According to r2SCAN + spin-orbit coupling, BaCo4Sb12 (space group Im-3) has an orbital moments (spins along a, Co) of 0.036 μB.

According to r2SCAN meta-GGA, ZnSc₈Hf₇N₁₆ (space group R3̄m) has a formation energy of -2.00 eV/atom.

At the r2SCAN+rVV10 shifted to the HSE06 gap level, Na₂PdBr₆ (space group P2₁/c) shows a theoretical onset above band gap of 0.09 eV, an onset of direct absorption at 10 per μm of 2.05 eV, a direct absorption at 589 nm of 18 per μm and an efficiency of an ideal solar cell 0.5 μm thick by direct absorption of 23.0 %.

According to r2SCAN meta-GGA, TiCuGa (space group P-6m2) has a plasma frequency of 3.61 eV, a rms Fermi velocity of 3.38 ×10⁵ m/s, a resistivity times mean free path of 13.4 ×10⁻¹⁶ Ω m², a lowest plasma frequency of 2.72 eV, a highest plasma frequency of 4.94 eV and a resistivity times mean free path along best axis of 7.70 ×10⁻¹⁶ Ω m².

At the r2SCAN meta-GGA level, PdSeO₄ (space group C2/c) (calculated at 300 K) shows a frequency below which heat is carried (50%) of 47 cm-1 and a frequency below which heat is carried (90%) of 196 cm-1.

At the HSE06 hybrid DFT level, K₃DySc₂O₆ (space group I4̄2d) shows a volume of 18.9 Å³/atom.

At the HSE06 hybrid DFT level, RbYb(SO4)2 (space group P2/c) shows a theoretical band gap of 4.33 eV.

According to r2SCAN meta-GGA, SrZnO₂ (space group Pnma) has a formation energy of -2.32 eV/atom.